DFT results

Cs2BaCdAs2 [P-4m2] | B3LYP | volume of the conventional unit cell: 245.8 Å³ | number of atoms in the cell: 6
ordered Na0.5Li0.5Te [P3m1] | r2SCAN | unit cell volume (8 atoms): 233.1 Å³ | volume per atom: 29.14 Å³
Cs4 Li1 Na3 Se4 [I-42m] | LDA | volume of the unit cell: 718.8 Å³ | number of formula units Z: 2
CaHOBr [P63mc] | PBEsol | unit cell volume: 134.7 Å³ | number of atoms in the cell: 8
In2 Pd1 [I4/mcm] | r2SCAN+SOC | conventional cell volume (Z = 4): 245.7 Å³ | volume per atom: 20.47 Å³
α-Zn2V2O7 [C2/c] | PBEsol | unit-cell volume: 582.9 Å³ | number of formula units Z: 4
Hg6SSe5 [R3] | PBEsol | cell volume V (hexagonal axes, Z = 3): 1017 Å³
Co4 Ge2 Mn1 V1 [R-3m] | r2SCAN | cell volume V (hexagonal axes, 24 atoms): 280.1 Å³
B2 Ce1 Ru3 [P6/mmm] | r2SCAN | cell volume (Z = 1): 78.84 Å³
Al2 N4 Sn3 [P3m1] | r2SCAN+rVV10 | unit cell volume: 1220 Å³ | number of atoms in the cell: 72
CaHfCu4Al2 [P-6m2] | SOGGA11 | unit cell volume (8 atoms): 145.0 Å³ | volume per atom: 18.13 Å³
Co2FeAl [P4/mmm] | MACE-MPA-0 (machine-learned potential) | volume of the unit cell (Z = 1): 46.96 Å³
In8 N5 P3 [P3m1] | PET-OMat-S (machine-learned potential) | unit-cell volume: 313.0 Å³ | number of formula units Z: 1
BeSe [P-3m1] | r2SCAN+rVV10 | volume of the unit cell: 73.76 Å³ | number of atoms in the cell: 4 | volume per atom: 18.44 Å³
Cl8 In1 Li5 [Cmmm] | r2SCAN | volume of the unit cell (28 atoms): 556.9 Å³
In3 Ru6 Ta1 Zr2 [Cmmm] | N12 | volume of the unit cell (Z = 2): 393.3 Å³ | volume per atom: 16.39 Å³